DFT results

DFT (r2SCAN) run on ZnBeSe2 (No. 156) finished: mh (∥ ab) = 0.73 m_e, hole effective mass along [001] = 1.6 m_e
DFT (r2SCAN) run on Pb5(PO4)3I (P63/m) finished: hole effective mass along [001] = 0.23 m_e
r2SCAN+rVV10 run on C16H16CaO5S (No. 36) finished: hole effective mass along [001] = 3.7 m_e, effective hole mass parallel to b = 4.9 m_e
r2SCAN+rVV10 run on C8H12Cl2O4 (No. 14) finished: mh* (⊥ ab plane) = 15 m_e, effective hole mass parallel to b = 42 m_e